Simulation summary

Q: What does r2SCAN+U give for F4NaTi (#60) (for T = 300 K)?
A: The lattice thermal conductivity is 2.3 W/(m K), the isotopically pure lattice thermal conductivity is 2.4 W/(m K), the lattice thermal conductivity in 100 nm grains is 2.1 W/(m K), the lattice thermal diffusivity is 0.88 mm²/s, the isochoric heat capacity is 2.66 MJ/(m³ K) and the heat capacity weighted anharmonic linewidth percent of frequency is 4.7.

Q: What does DFT-r2SCAN give for As2CaO6 (#193) (for T = 300 K)?
A: The lattice thermal conductivity is 19 W/(m K), the isotopically pure lattice thermal conductivity is 19 W/(m K), the lattice thermal conductivity in 100 nm grains is 11 W/(m K), the lattice thermal diffusivity is 7.6 mm²/s, the isochoric heat capacity is 2.47 MJ/(m³ K) and the heat capacity weighted anharmonic linewidth percent of frequency is 0.83.

Q: What does DFT-r2SCAN give for Ag3LiO2 (#72) (for T = 300 K)?
A: The lattice thermal conductivity (a) is 1.7 W/(m K), the lattice thermal conductivity (b) is 1.7 W/(m K) and the lattice thermal conductivity (c) is 4.2 W/(m K).

Task: estimate the DFT-r2SCAN result for GeOSe2Sr (#19) (for T = 600 K).
Answer: lattice thermal conductivity 0.63 W/(m K), isotopically pure lattice thermal conductivity 0.63 W/(m K), lattice thermal conductivity in 100 nm grains 0.57 W/(m K), lattice thermal diffusivity 0.39 mm²/s, isochoric heat capacity 1.60 MJ/(m³ K) and heat capacity weighted anharmonic linewidth percent of frequency 5.3

Task: estimate the r2SCAN+U result for FeMgO10Ti4 (#38) (for T = 300 K).
Answer: lattice thermal conductivity 7.6 W/(m K), isotopically pure lattice thermal conductivity 7.6 W/(m K), lattice thermal conductivity in 100 nm grains 4.8 W/(m K), lattice thermal diffusivity 2.8 mm²/s, isochoric heat capacity 2.68 MJ/(m³ K) and heat capacity weighted anharmonic linewidth percent of frequency 3.0

Q: What does DFT-r2SCAN give for CuO6PdTe (#15) (for T = 300 K)?
A: The lattice thermal conductivity (a) is 13 W/(m K), the lattice thermal conductivity (b) is 14 W/(m K) and the lattice thermal conductivity (c) is 6.1 W/(m K).

Q: What does r2SCAN+rVV10 give for GeRhTe3 (#148) (for T = 300 K)?
A: The lattice thermal conductivity (a) is 17 W/(m K), the lattice thermal conductivity (b) is 17 W/(m K) and the lattice thermal conductivity (c) is 1.6 W/(m K).

Q: What does r2SCAN+U+rVV10 give for CoO4Te (#10) (for T = 600 K)?
A: The lattice thermal conductivity is 6.7 W/(m K), the isotopically pure lattice thermal conductivity is 6.7 W/(m K), the lattice thermal conductivity in 100 nm grains is 5.2 W/(m K), the lattice thermal diffusivity is 2.1 mm²/s, the isochoric heat capacity is 3.17 MJ/(m³ K) and the heat capacity weighted anharmonic linewidth percent of frequency is 4.0.